Calculated properties

Formula, Symmetry, Method, Result
orthorhombic Al2GeO5, No. 58, GGA-PBEsol, harmonic mean of the directional hole effective masses 2.743 m_0; median optical transition energy E_med 11.36 eV
Fm-3m ThO2(110) on I4mm BaSrTi2O6(100) [perovskite (110)], -, r²SCAN+rVV10, ideal work of separation (W_sep) 1.22 J/m^2; minimum interfacial distance 2.38 angstrom; potential step due to the interface dipole -1.29 eV
Sr5OS4, I4, r²SCAN and r²SCAN+rVV10, ion-clamped dielectric constant 4.19; lattice contribution to the permittivity ε_latt 9.16; index of refraction 2.05; double refraction 0.002; below-gap reflectance 0.118; αe 31.2 Å³ per formula unit
tetragonal Ti-Ag-Zn compound TiAg3Zn12, No. 123, r²SCAN, width of the hyperbolic frequency range 0.00 eV; interband ε2 averaged over 800–2500 nm 67